[r²SCAN] CaNi₄B₄ (P4₂/n): magnetic moment per atom = 0.00 μB/atom
[mTASK] HfMn₂O₆ (P3̄1m) (remark: not the ground state): magnetic moment per atom = 0.67 μB/atom
[r²SCAN] La₃Co₂Cu₄ (C2/m): magnetic moment per atom = 0.00 μB/atom
[AM05] SrMn₂Sb₂ (P3̄m1), under biaxial strain of +2% in the (0001) plane, other dimensions fixed (remark: not the ground state): magnetic moment per atom = 1.50 μB/atom
[r²SCAN] TaCo₆Cu (P4/mmm), +3% strain along the [001] axis, no transverse cell relaxation: magnetic moment per atom = 0.95 μB/atom
[r2SCAN+rVV10] CrZn₃P₄ (I4̄2m): magnetic moment per atom = 0.02 μB/atom
[TM] K₂HfRuO₆ (Fm3̄m) (remark: doubtful: the cells may be in different spin or electronic states, so their differences needn't come from the stated change): magnetic moment per atom = 0.12 μB/atom
[r²SCAN] Mg₂Zn (Fddd): magnetic moment per atom = 0.00 μB/atom
[r2SCAN+rVV10] LiTlPuBr₆ (P3̄1c): magnetic moment per atom = 0.44 μB/atom
[r²SCAN] BaCe₂O₄ (Pnma) (remark: the magnetic order is undecided): magnetic moment per atom = 0.29 μB/atom
[r2SCAN+U] Na₃Ni₂CoO₆ (C2/m): magnetic moment per atom = 0.00 μB/atom
[r2SCAN+rVV10] Ag₂CdGeTe₄ (I4̄): magnetic moment per atom = 0.00 μB/atom